First-principles data

Cs2S3 (Cmc21) was studied in r²SCAN+rVV10, where its cell volume V equals 667.6 Å³ and its number of formula units Z equals 4.
Within PBE0, cubic Laves phase LuFe2 is found to have a cell volume V of 413.0 Å³ and a number of atoms in the cell of 24.
Within MACE-MPA-0 (machine-learned potential), BaB2PbO6 (R-3) is found to have a cell volume V (hexagonal axes, Z = 3) of 427.7 Å³ and a volume per atom of 14.26 Å³.
Within DFT (r2SCAN), ordered Cs0.8Rb0.2F (I4/m) is found to have a cell volume V of 524.4 Å³, a number of atoms in the cell of 20 and a volume per atom of 26.22 Å³.
PtAg (Pm-3m) was studied in AM05, where its cell volume V (Z = 1) equals 31.38 Å³.
Within DFT (r2SCAN), Hf3GeO8 (I-42m) is found to have a cell volume V of 259.4 Å³, a number of formula units Z of 2 and a volume per atom of 10.81 Å³.
InSbTe4 (C2/m) was studied in optB88-vdW, where its cell volume V (12 atoms) equals 392.6 Å³.
ClO2F (Cc) was studied in r²SCAN+rVV10, where its cell volume V equals 245.1 Å³ and its number of atoms in the cell equals 16.
Within PET-OMAD-S (machine-learned potential), NaLiTaNbO6 (R3) is found to have a cell volume V (hexagonal axes) of 341.1 Å³ and a number of formula units Z of 3.
Within r²SCAN+SOC, CsCu2Br3 (Cmcm) is found to have a cell volume V (24 atoms) of 704.9 Å³.
Within r²SCAN+rVV10, Hf3SnO8 (P-1) is found to have a cell volume V of 276.7 Å³ and a number of formula units Z of 2.
NdAlO3 (R-3c) was studied in r²SCAN+U, where its cell volume V (hexagonal axes) equals 318.3 Å³, its number of atoms in the cell equals 30 and its volume per atom equals 10.61 Å³.